Computed values

When a neutral Co-on-Ni antisite (Co(Ni)) in tetragonal C1 Co1 Mg1 Ni2 [P4/mmm] (30-atom cell) is calculated with DFT-HSE06, the electronic density of states near the Fermi level (within about 0.4 eV) is 0.326 states/eV per atom.
We ran DFT-r2SCAN on hexagonal Al1 As1 Be1 Te1 [P6_3mc] and found that its calculated minimum vertical gap between the valence and conduction bands is 2.41 eV.
We ran DFT-r2SCAN on hexagonal Bi1 C2 Ni1 Sc4 [P-6m2] and found that its real permittivity ε′ at 633 nm is 7.0 and its imaginary permittivity ε″ at 633 nm is 16.
When electrons as charge carriers in orthorhombic ordered Mg0.25Cd0.75O [Cmmm] is calculated with HSE06 + spin-orbit coupling, the maximum power factor per unit relaxation time (PF/τ) at 300 K is 1.9 ×10¹⁰ W/(m K² s), the maximum power factor per unit relaxation time (PF/τ) at 600 K is 5.2 ×10¹⁰ W/(m K² s) and the maximum power factor per unit relaxation time (PF/τ) at 900 K is 9.4 ×10¹⁰ W/(m K² s).
We ran DFT-r2SCAN on tetragonal Ag1 Rh4 Zn5 [P4/mmm] and found that its elastic tensor component C11 is 226 GPa, its elastic tensor component C12 is 143 GPa, its elastic tensor component C13 is 135 GPa, its elastic tensor component C33 is 229 GPa, its elastic tensor component C44 is 91.0 GPa and its elastic tensor component C66 is 108 GPa.
When a F atom occupying a S lattice site (F(S)) in triclinic ordered AgCd0.5Zn1.5GaS4 [P1] (site 1a at 0.85 0.82 0.74, in the growth that favours it most) is calculated with r2SCAN with HSE06 band edges, the charge-state +1 formation energy (EF at the VB maximum) is -0.07 eV, the charge-state 0 formation energy (EF at the VB maximum) is 2.30 eV and the charge-state -1 formation energy (EF at the VB maximum) is 4.03 eV.
When Ta2MoSe6 [C2/m] is calculated with r2SCAN+rVV10, the zz component of the Ta electric-field-gradient tensor in its principal axis system is -16.8 ×10²¹ V/m², the EFG asymmetry parameter η at the Ta site is 0.01, the size of the Ta NMR quadrupolar coupling CQ is 1291 MHz, the highest pure quadrupole resonance frequency of tantalum is 277 MHz, the zz component of the Mo electric-field-gradient tensor in its principal axis system is -10.5 ×10²¹ V/m² and the EFG asymmetry parameter η at the Mo site is 0.49.
When rhombohedral Ag1 Co1 Pd2 [R-3m] is calculated with DFT-r2SCAN, the reflectance at a wavelength of 450 nm is 58 %, the reflectance at a wavelength of 550 nm is 59 %, the reflectance at a wavelength of 633 nm is 61 % and the reflectance at a wavelength of 650 nm is 62 %.